First-principles data

r²SCAN+rVV10 run on Mg3Sb2 [P-3m1] finished: volume of the unit cell (5 atoms) = 129.6 Å³
r²SCAN+rVV10 run on Hf3Te4 [C2/m] finished: volume of the conventional unit cell = 368.1 Å³, number of atoms in the cell = 14
r²SCAN+rVV10 run on Ag8MnSn3Te4S8 [Fmm2] finished: unit cell volume = 2494 Å³, number of formula units Z = 4
r²SCAN+rVV10 run on K2CuBAs2 [C2/m] finished: volume of the unit cell = 323.4 Å³, number of atoms in the cell = 12